Simulation summary

## Ag4Cl7Rb in #71
r2SCAN+rVV10 results
E_hull: 19 meV atom⁻¹
cohesive energy per atom: 2.83 eV atom⁻¹
total density of states (TDOS) at E_F: 0.38 per eV per atom
Sommerfeld parameter γ from the bare DOS at E_F: 10.7 mJ/(mol K²)
density ρ: 4.46 g/cc

## PbPt5Si in #123
r²SCAN results
E_hull: 16 meV atom⁻¹
cohesive energy per atom: 5.54 eV atom⁻¹
total density of states (TDOS) at E_F: 0.16 per eV per atom
Sommerfeld parameter γ from the bare DOS at E_F: 2.66 mJ/(mol K²)
density ρ: 17.46 g/cc
ΔE_f with SOC: -0.350 eV atom⁻¹

## Ca2Ga4Ir5 in #69
r²SCAN results
E_hull: 75 meV atom⁻¹
cohesive energy per atom: 5.19 eV atom⁻¹
total density of states (TDOS) at E_F: 0.65 per eV per atom
Sommerfeld parameter γ from the bare DOS at E_F: 16.8 mJ/(mol K²)
density ρ: 10.9 g/cc
ΔE_f with SOC: -0.531 eV atom⁻¹

## YSc2Ga9 in P4/mmm
r²SCAN results
E_hull: 21 meV atom⁻¹
cohesive energy per atom: 3.66 eV atom⁻¹
total density of states (TDOS) at E_F: 0.41 per eV per atom
Sommerfeld parameter γ from the bare DOS at E_F: 11.6 mJ/(mol K²)
density ρ: 6.32 g/cc

## Ba5Ca6 in #71
r²SCAN results
E_hull: 84 meV atom⁻¹
cohesive energy per atom: 1.98 eV atom⁻¹
total density of states (TDOS) at E_F: 0.80 per eV per atom
Sommerfeld parameter γ from the bare DOS at E_F: 20.7 mJ/(mol K²)
density ρ: 2.55 g/cc

## NiO6RuYb2 in #12
r2SCAN+U results
E_hull: 83 meV atom⁻¹
total density of states (TDOS) at E_F: 0.89 per eV per atom
Sommerfeld parameter γ from the bare DOS at E_F: 21.0 mJ/(mol K²)
density ρ: 8.81 g/cc
ΔE_f with SOC: -2.370 eV atom⁻¹

## Sb4Y3Zr in #13
r2SCAN+rVV10 results
E_hull: 36 meV atom⁻¹
cohesive energy per atom: 5.00 eV atom⁻¹
total density of states (TDOS) at E_F: 0.30 per eV per atom
Sommerfeld parameter γ from the bare DOS at E_F: 5.68 mJ/(mol K²)
density ρ: 6.25 g/cc
ΔE_f with SOC: -1.229 eV atom⁻¹

## Rh4Si4Sr3 in #71
r²SCAN results
E_hull: 85 meV atom⁻¹
cohesive energy per atom: 4.99 eV atom⁻¹
total density of states (TDOS) at E_F: 0.33 per eV per atom
Sommerfeld parameter γ from the bare DOS at E_F: 8.5 mJ/(mol K²)
density ρ: 5.97 g/cc

## NiRuSnZn in #216
r²SCAN results
E_hull: 87 meV atom⁻¹
cohesive energy per atom: 4.02 eV atom⁻¹
total density of states (TDOS) at E_F: 0.46 per eV per atom
Sommerfeld parameter γ from the bare DOS at E_F: 4.32 mJ/(mol K²)
density ρ: 10.02 g/cc
ΔE_f with SOC: -0.101 eV atom⁻¹

## CuLaRhSn2 in #129
r²SCAN results
E_hull: 30 meV atom⁻¹
cohesive energy per atom: 4.60 eV atom⁻¹
total density of states (TDOS) at E_F: 0.47 per eV per atom
Sommerfeld parameter γ from the bare DOS at E_F: 5.50 mJ/(mol K²)
density ρ: 8.37 g/cc
ΔE_f with SOC: -0.645 eV atom⁻¹

## ScSeTeY in #160
r²SCAN results
E_hull: 60 meV atom⁻¹
cohesive energy per atom: 4.89 eV atom⁻¹
total density of states (TDOS) at E_F: 0.13 per eV per atom
Sommerfeld parameter γ from the bare DOS at E_F: 1.20 mJ/(mol K²)
density ρ: 5.73 g/cc
ΔE_f with SOC: -1.651 eV atom⁻¹

## SrPd2Sn2 in P4/nmm
r²SCAN results
E_hull: 0.0 meV atom⁻¹
cohesive energy per atom: 4.05 eV atom⁻¹
total density of states (TDOS) at E_F: 0.46 per eV per atom
Sommerfeld parameter γ from the bare DOS at E_F: 5.45 mJ/(mol K²)
density ρ: 7.68 g/cc
ΔE_f with SOC: -0.742 eV atom⁻¹